First-principles data

1. Pt2Ni (Pnma): DFT (r2SCAN) DOS(EF) 0.65 per eV per atom
2. ZnPd5Sc6 (Cmmm): DFT (r2SCAN) DOS(EF) 0.62 per eV per atom
3. Au5Sr (R32): DFT (r2SCAN) DOS(EF) 0.26 per eV per atom
4. CaIrPtSi2 (I-4m2): DFT (r2SCAN) DOS(EF) 0.33 per eV per atom
5. Pt12NiO16 (P-1): r2SCAN+U DOS(EF) 0.33 per eV per atom
6. Na3Mn2InSe6 (C2/m): DFT (r2SCAN) DOS(EF) 0.39 per eV per atom
7. AlAu2Hf2 (Cmmm): DFT (r2SCAN) DOS(EF) 0.58 per eV per atom
8. Ir3Sc2Si4 (Cmce): DFT (r2SCAN) DOS(EF) 0.38 per eV per atom
9. NaO8 (R-3m): DFT (r2SCAN) DOS(EF) 0.040 per eV per atom
10. Mg3Pd2Ag3 (P-62m): DFT (r2SCAN) DOS(EF) 0.32 per eV per atom
11. CeNi4Al (Cmmm): DFT (r2SCAN) DOS(EF) 1.00 per eV per atom
12. In5Ru6Ta (Cmmm): DFT (r2SCAN) DOS(EF) 0.60 per eV per atom
13. Ti3MgSr4O12 (Im-3m): DFT (r2SCAN) DOS(EF) 0.36 per eV per atom
14. ZrPu2Tl3S6 (C2/m): r2SCAN+rVV10 DOS(EF) 0.44 per eV per atom
15. In8RuLa2 (P4/mmm): DFT (r2SCAN) DOS(EF) 0.38 per eV per atom
16. NiGa5 (I4/mcm): DFT (r2SCAN) DOS(EF) 0.21 per eV per atom